Q: What does r2SCAN+rVV10, with faces that a learned potential relaxed and DFT didn't give for In₄SbSe₃ (I4/mmm) (face: (0 0 1))?
A: The E_form of a 5 nm particle from MLFF-relaxed slabs not re-relaxed in DFT is -0.388 eV/atom.

Task: estimate the r2SCAN+U result for BaCsF₁₂Fe₃ (C2/c).
Answer: magnitude of C_Q(Ba) 56.8 MHz and frequency of the uppermost Ba NQR line 28.5 MHz

Q: What does r2SCAN meta-GGA give for Ba2RhAuZn6 (Fm-3m)?
A: The theoretical density is 6.79 g/cm^3.

Task: estimate the r2SCAN meta-GGA result for P₅Y (P2₁/m).
Answer: lowest q = 0 optical phonon frequency ν_opt (minus sign if imaginary) 104.4 cm-1

Q: What does DFT-LDA give for BInNP (Pmc2₁)?
A: The volume is 13.3 Å³ per atom.

Q: What does r2SCAN+rVV10 give for C₅HN₇ (P2₁/c)?
A: The electron effective mass along a direction 15° from [101] is 1.2 m_0, the electron effective mass along a direction 2° from [10−1] is 6.4 m_0 and the electron m* (∥ b) is 9.1 m_0.

Q: What does r2SCAN+rVV10 give for HgIn2Se3Br2 (C2)?
A: The theoretical density is 5.62 g/cm^3, the energy relative to the most stable decomposition products is 60 meV/atom and the cohesive energy (E_coh) is 2.78 eV/atom.

Q: What does r2SCAN+rVV10 give for ordered SnTe₀.₂S₀.₈ (C2/m)?
A: The shear modulus μ is 28.4 GPa, the elastic modulus is 71.7 GPa, the negative ratio of transverse to axial strain is 0.26, the theoretical density is 5.50 g/cm^3, the bulk modulus (K) is 49.3 GPa and the universal anisotropy index A^U is 1.9.

Q: What does r2SCAN+U give for Ga₂MnO₄ (I-4)?
A: The mean Bader basin volume V_Bader of Mn is 12.6 Å3, the mean Bader basin volume V_Bader of Ga is 8.8 Å3 and the mean Bader basin volume V_Bader of O is 16.2 Å3.

Task: estimate the r2SCAN+rVV10 result for Bi₂S₅Tl₄ (Pnma).
Answer: enthalpy of formation -0.49 eV/atom

Q: What does r2SCAN meta-GGA give for Ba₂O₆TaY (I4/m) (at 300 K)?
A: The cubic anharmonic force as a percentage of the harmonic force at classical thermal displacements is 13, the percentage contribution of four-phonon processes to the scattering of heat-carrying phonons is 22 and the coherences' conductivity κ_C as a percentage of total lattice thermal conductivity is 21.

Task: estimate the PBEsol+D3(BJ)-ATM result for GeO₄Sr₂ (I4/mmm).
Answer: lowest q = 0 optical phonon frequency ν_opt (minus sign if imaginary) 131.2 cm-1, average electronic part of the relative permittivity 4.087, static refractive index n(0) averaged over directions 2.022 and birefringence Δn (n_e − n_o) 0.002

Task: estimate the HSE12s result for the (010) surface of Ca5MgS6 (C2/m) (11.8 Å film).
Answer: calculated lowest direct band-gap energy E_dir 3.355 eV

Task: estimate the r2SCAN meta-GGA result for BeCaO₅Te (C2/c).
Answer: enthalpy of formation -2.20 eV/atom

Q: What does r2SCAN+U give for Co6OF11 (Amm2)?
A: The effective density of states in the valence band at 300 K is 1.3e+21 cm⁻³, the ΔE to next VB (same spin) is 0.00 eV and the energy distance to the opposite-spin VBM is 0.06 eV.

Q: What does DFT-LDA give for Ba₃O₄Sn (Amm2)?
A: The electron effective mass is 1.13 m_0.

Task: estimate the r2SCAN meta-GGA result for Y2PdAu (P4/mmm).
Answer: absorptive part of the interband relative permittivity at 0.5 eV 41, absorptive part of the interband relative permittivity at 0.75 eV 19, absorptive part of the interband relative permittivity at 1 eV 14, absorptive part of the interband relative permittivity at 1.25 eV 8.5, absorptive part of the interband relative permittivity at 1.5 eV 5.9 and absorptive part of the interband relative permittivity at 2 eV 6.2

Q: What does r2SCAN meta-GGA give for cubic FLaO (F-43m)?
A: The mean Bader basin volume V_Bader of La is 18.1 Å3, the mean Bader basin volume V_Bader of O is 16.6 Å3 and the mean Bader basin volume V_Bader of F is 12.6 Å3.

Q: What does r2SCAN+rVV10 give for amorphous 69In₂O₃-21Ga₂O₃-10Al₂O₃ (mol%) (remark: a learned potential made the glass)?
A: The mass per unit volume is 6.19 g/cm^3.

Task: estimate the r2SCAN shifted to the HSE06 gap result for CsEuO2 (P63/mmc).
Answer: ordinary refractive index at 589 nm 1.98 and c-axis refractive index at 589 nm 1.87

Q: What does r2SCAN meta-GGA give for AuLa₂Y (P4mm)?
A: The calculated band gap in the presence of spin-orbit coupling is 0.00 eV.

Task: estimate the HSE06+D3(BJ) result for C₃H₃IN₂O₃ (P2₁/m) (at 3 GPa).
Answer: calculated lowest direct band-gap energy E_dir 3.466 eV

Task: estimate the r2SCAN+rVV10 result for AuI₅ (C2/c).
Answer: 5d-projected electron count per Au site in the occupied bands 9.4, VBM-referenced center of mass of the occupied Au 5d partial DOS -4.29 eV, 5p-projected electron count per I site in the occupied bands 5.1 and VBM-referenced center of mass of the occupied I 5p partial DOS -1.96 eV

Q: What does r2SCAN meta-GGA give for H₂O₂ScY (P-4m2)?
A: The enthalpy of formation is -2.43 eV/atom.

Q: What does HSE06 hybrid DFT give for In2AlP2As (I-4m2) (+0.8% biaxial strain in the (001) plane)?
A: The calculated band gap E_g is 1.71 eV.

Task: estimate the HSE06 + spin-orbit coupling result for conduction-band electrons in GeRb₂S₃ (C2/m).
Answer: Seebeck coefficient S at T = 300 K and doping concentration 1e+18 cm⁻³ -515 μV K⁻¹, Seebeck coefficient S at T = 300 K and doping concentration 1e+19 cm⁻³ -319 μV K⁻¹, Seebeck coefficient S at T = 300 K and doping concentration 1e+20 cm⁻³ -142 μV K⁻¹ and Seebeck coefficient S at T = 300 K and doping concentration 1e+21 cm⁻³ -38 μV K⁻¹

Q: What does r2SCAN meta-GGA give for BaIr3Ge2 (P6/mmm)?
A: The K_0 is 164 GPa.

Q: What does r2SCAN+rVV10 give for rock-salt ClK?
A: The energy above the convex hull is 0.0 meV/atom, the cohesive energy (E_coh) is 3.41 eV/atom and the theoretical density is 2.04 g/cm^3.
In the lab, ClK (Fm-3m) shows a cohesive energy of 3.21 eV per atom and a density of 1.98 g/cm³ (cubic, 298 K).

Q: What does r2SCAN meta-GGA give for La2YRu (Pnma)?
A: The width of the hyperbolic frequency range is 0.00 eV and the mean ε2 over 800–2500 nm (interband only, no Drude term) is 50.

Task: estimate the r2SCAN+rVV10 and r2SCAN result for Au2SnS3 (Cmc21).
Answer: peak center of the strongest Raman line 270 cm-1, area fraction of the most intense Raman line in per cent 39, scattering efficiency of the strongest Raman line 4100 ×10⁻⁹ per cm per sr, summed Raman efficiency ΣS_i (all peaks) 11000 ×10⁻⁹ per cm per sr and mean optical dielectric constant 6.61

Task: estimate the RPA, on RPBE's structures result for the (0001) surface plane of NiRe₃ (P6₃/mmc).
Answer: adsorption energy of CO in the random phase approximation -1.49 eV

Task: estimate the vdW-DF result for Pb3Ge3Si2 (R3m) (on the lattice of Sn3Ge3Si2).
Answer: average DOS within approximately ±0.2 eV of the Fermi level 0.265 states/eV per atom